First-principles data

HfN2O6F2 (P-3m1) by r2SCAN+D3(BJ) -> lowest Γ-point phonon frequency excluding acoustic modes (imaginary reported as negative) -114.6 cm⁻¹
Pt2YB (P6_222), (21-30)-oriented surface by r2SCAN -> specific surface energy 1.83 J/m²
silicon strontium titanium oxynitride glass (Sr/(Si+Sr+Ti) = 0.44, Ti/(Si+Sr+Ti) = 0.07, N/(N+O) = 0.14) by a learned potential -> dens. 3.558 g/cc, number density (ρ_N) 67.019 atoms/nm³, mean cation co-ordination number 5.334
MgRb2I2Cl2 (I4/mmm) by MACE-MPA-0 (machine-learned potential) (remark: doubtful: the cell and its end members may not have kept one structure) -> ΔH_mix relative to Rb2MgI4 (I4/mmm) and Rb2MgCl4 (I4/mmm) 59.03 meV per atom
AgMgSe2O6 (C2/m) by r2SCAN -> m_e*[010] 1.3 m_0, electron effective mass in a direction tilted 12 degrees from the perpendicular to the ab plane 23 m_0, electron effective mass at 12° from the a axis 35 m_0
SrCdCu2As2 (P-3m1) by PET-OMat-S (machine-learned potential) -> lowest Γ-point phonon frequency excluding acoustic modes (imaginary reported as negative) 69.10 cm⁻¹
Sn2GaRh5 (Pbam) by r2SCAN -> absorption cross section per unit volume of a small sphere in water from 400 to 700 nm 16 μm²/μm³, absorption cross section per unit volume of a small sphere in water from 700 to 1350 nm 3.6 μm²/μm³
HfCr2MgS6 (R3) by r2SCAN -> bulk modulus divided by modulus of rigidity 1.98, longitudinal sound velocity 5.88 km s⁻¹, transverse speed of sound 3.23 km s⁻¹, Debye-averaged speed of sound 3.60 km s⁻¹, Debye temperature (Θ_D) 403 K, minimum phonon thermal conductivity 0.97 W/m·K
2H-WS2 (P63/mmc) by r2SCAN+rVV10 -> phonon free energy at 50 K 53 meV per atom, phonon free energy at 100 K 51 meV per atom, phonon free energy at 200 K 40 meV per atom, phonon free energy at 298 K 21 meV per atom, phonon free energy at 600 K -76 meV per atom, phonon free energy at 1000 K -262 meV per atom
Zn4NiY (Cmcm) by r2SCAN -> G 29 GPa, Young's modulus E 78.4 GPa
PdNiK4Se4 (C2/m) by r2SCAN -> m_e* 0.62 m_0
AlPt2Mg3La2 (Cm) by r2SCAN -> intraband plasma frequency 2.92 eV, rms Fermi velocity ⟨v_F²⟩^(1/2) 3.92 ×10⁵ m/s, ρ_0λ product 24.3 ×10⁻¹⁶ Ω m², minimum plasma frequency 2.35 eV, Drude plasma energy (maximum over directions) 3.74 eV, ρ_0λ along the best axis 16.0 ×10⁻¹⁶ Ω m²
MgZn4STe4 (I-4m2), +4.5% uniaxial strain along [110], other dimensions held by r2SCAN -> hole effective mass (harmonic mean over directions) 0.298 m_0, total energy per atom referenced to zero strain 11.76 meV per atom, longitudinal stress in uniaxial tension (+) or compression (−) 3.069 GPa
Ni8RhTi2 (C2/m) by MACE-MPA-0 (machine-learned potential) -> bulk modulus 184 GPa
SnCa5S6 (C2/m) by r2SCAN -> ω_LO,max 333 cm⁻¹
Sr2N (strontium subnitride) (R-3m), (01-111)-oriented surface, Sr termination above Sr, N and Sr by r2SCAN+rVV10 -> electron work function 2.65 eV
AlMnBaF7 (C2/c) by r2SCAN+U -> enthalpy of formation -3.75 eV per atom
C3H10N10O2 (P-1) by r2SCAN+rVV10 -> m_e* 22.00 m_0
Cr3NiNa3S8 (R-3m) by r2SCAN -> average volume per atom 18.5 Å³ per atom
RbGeSbBr6 (P312) by r2SCAN -> average volume per atom 38.5 Å³ per atom
Sc3Pd2Ni (P4/mmm), -3% uniaxial strain along [110] by PBEsol (remark: without LO-TO splitting) -> highest-frequency Γ mode without LO–TO splitting 245 cm⁻¹
Sc2TiPtN (P4/mmm) by r2SCAN -> crystallographic density D_x 7.468 g/cc, mean NN distance 2.273 Å, unit cell dimension a 4.387 Å, lattice parameter c 4.007 Å, ⟨d⟩ from the Pt site to its 12 NNs 3.015 Å
In4Ag8Ca (I4/mmm) by r2SCAN -> reflectivity (450 nm) 67 %, reflectivity (550 nm) 74 %, reflectivity (633 nm) 78 %, reflectivity (650 nm) 78 %
Al6InP2As5 (Imm2), constrained to the GaAl6P2As5 lattice by SG4 -> calculated energy gap 1.08 eV